monoclinic Sr3CrTi2O9 (space group C2/m) was studied in r2SCAN+U, where its elastic constant (C46) equals -0.1 GPa.